Rh3 Ru1 Si4 Y2 (space group P-4m2, no. 115) by DFT (r2SCAN) => K0 164 GPa
Li3AlN2 (space group Ia-3) by DFT (r2SCAN) => position of the strongest infrared absorption band 518 cm⁻¹, intensity of the strongest IR band 983 km/mol, total infrared absorption intensity 4148 km/mol, frequency of the highest polar LO mode 860 cm⁻¹
Ce2Ir2Pb (space group P4/mbm) by DFT (r2SCAN) => average volume of cerium atoms by Bader partitioning 18.8 Å³, average volume of iridium atoms by Bader partitioning 23.7 Å³, average volume of lead atoms by Bader partitioning 26.2 Å³
Sr2PtCu (space group P63/mmc), +3% biaxial strain in the (0001) plane by DFT (r2SCAN) (remark: doubtful) => perpendicular strain ε⊥ along the (0001) normal -1.371 %
P2 Sr1 (space group P21/c, no. 14), neutral vacancy on the strontium sublattice, 2a position, fractional coordinates 0, 0, 0, strontium-rich environment by DFT (r2SCAN) => ΔEf without atomic relaxation 4.28 eV, variation of the total magnetic moment 0.0 μ_B
F11 Na1 Pd1 Zr2 (space group C2/m, no. 12) by DFT (r2SCAN) => energy above the convex hull 12 meV atom⁻¹, cohesion energy 5.14 eV/atom, mass per unit volume 3.85 g/cc
Pd1 Sn1 U1 (space group P63/mmc, no. 194), neutral vacancy on the palladium sublattice, 36 atoms/cell by DFT (PBEsol) => electronic DOS in a window of about ±0.4 eV centered on the Fermi energy 1.525 states/eV per atom, spin polarization ratio near the Fermi energy 50.15 %, total spin moment per cell 32.43 μ_B, highest spin moment of any atom 2.103 μ_B
Ag4 Mg1 Sn3 Sr2 (space group P-4m2, no. 115) by DFT (r2SCAN) => reflectivity (450 nm) 43 %, reflectivity (550 nm) 55 %, reflectivity (633 nm) 56 %, reflectivity (650 nm) 57 %
cubic Y2O3 (space group Ia-3), Sb on Y's site, site 8a at 0 0 0 by r2SCAN with HSE06 band edges => zero-phonon line energy E_ZPL for capture of an electron by the defect with charge +1 2.86 eV, lattice reorganization energy λ (e⁻ capture, initial q = +1) 1.19 eV, mean phonon energy Eph for capture of an electron by the +1 charge state 55 meV, Huang–Rhys factor (lower bound) for electron capture in the +1 charge state 21.5, classical electron capture barrier ΔEb (initial charge +1) 0.58 eV, peak emission energy Eem for electron capture at charge +1 (if radiative) 1.67 eV
Cu2 In1 Sc1 (space group P63/mmc, no. 194) by DFT (r2SCAN) => plasma energy 2.78 eV, RMS Fermi velocity 3.73 ×10⁵ m/s, product of resistivity and mean free path 25.2 ×10⁻¹⁶ Ω m², lowest plasma frequency ωp 2.76 eV, max. plasma freq. 2.82 eV, ρ × λ (best axis) 24.7 ×10⁻¹⁶ Ω m²
ordered Sn0.75Ge0.25 (space group P-4m2, no. 115) by PBEsol+SOC => resistivity temperature coefficient α at 300 K 0.36 % per K, electrical resistivity at 77 K 4.2 μΩ·cm, resistivity of a 8 nm nanowire along the most favorable of the three axes at 300 K 140 μΩ·cm, 300 K current-weighted mean free path of conduction electrons 72 nm, Drude scattering time τ at 300 K 95 fs, Wiedemann–Franz electronic thermal conductivity at 300 K 32 W/(m K)
In1 P1 Y2 (space group R-3m, no. 166) by SevenNet-l3i5 (machine-learned potential) => formation enthalpy -1.0 eV/atom
NaLiSrSiO4 (space group I-4) by evGW@r2SCAN => calculated bandgap energy 8.2 eV
Al2 Au2 Eu1 (space group P4/nmm, no. 129) by DFT (r2SCAN) => net spin moment 0.0 μB/atom
Ag4 Al1 Ga1 Y6 (space group C2/m, no. 12), +2.4% equibiaxial strain in (010), other strain components zero by DFT (LDA) => electronic DOS in a window of about ±0.4 eV centered on the Fermi energy 0.910 states/eV per atom
Ge3 O11 Pb5 (space group P3, no. 143) by B3LYP => calculated bandgap energy 4.2 eV [experiment: band gap 3.2 eV (single crystal, approximate)]
a-Si2N2O, hydrogen interstitial defect, site mean, εF = ε_VBM, chemical potential taken from the total energy of the H2 molecule by hybrid DFT (HSE06) (remark: this method failed its lab check in oxides; a learned potential made the glass) => ΔHf of the defect, charge state +1 -2.20 eV, ΔHf of the defect, charge state -1 3.25 eV
Ti2NbRu6Al3 (space group P-3m1), Ta substituting for Nb, 1 in 4 by PET-OMat-S (machine-learned potential) => substitution energy -0.4 eV
Al1 Mn1 Pt1 Ti1 (space group F-43m, no. 216) by hybrid DFT (HSE06) => calculated smallest valence-to-conduction band separation at the same k-point 1.73 eV, calculated band gap including spin-orbit coupling 1.11 eV, calculated direct gap Eg,dir with spin-orbit coupling included 1.70 eV
stibnite Sb2S3 (space group Pnma), F on S's site, site 4c at 0.38 0.25 0.56 by r2SCAN+rVV10 with HSE06 band edges (remark: further charges may be stable) => ZPL position for hole capture by a center of charge -1 1.26 eV, relaxation energy E_rel (hole capture, initial charge -1) 0.73 eV, mean phonon energy Eph for capture of a hole by the -1 charge state 14 meV, lower bound to the Huang-Rhys S factor for hole capture at a centre in charge state -1 53.9, classical activation energy for non-radiative capture of a hole by the defect with charge -1 0.09 eV, PL peak position for radiative hole capture by the -1 charge state 0.53 eV
BaAs (space group P-62m) by r2SCAN+rVV10 and r2SCAN => position of the strongest infrared absorption band 99 cm⁻¹, intensity of the strongest IR band 94.9 km/mol, total infrared absorption intensity 310 km/mol, frequency of the highest polar LO mode 169 cm⁻¹
Fm-3m VN(100) on Pm-3m BaZrO3(100), fit 4 by r2SCAN+rVV10 (remark: this method failed a lab check: work of separation) => work per unit area to separate the interface into two free surfaces 0.832 J m⁻²
Pt5 Si2 Y2 (space group P4/mmm, no. 123) by DFT (PBEsol) => polycrystalline shear modulus in the Voigt-Reuss-Hill approximation 64.78 GPa, polycrystalline Young's modulus (Hill) 173.1 GPa, C11 238.2 GPa, C12 119.3 GPa, C13 151.4 GPa, C33 275.3 GPa
RaMnP2O7 (space group P-1) by r2SCAN+U => highest spin moment in any atom-centred sphere 4.18 μ_B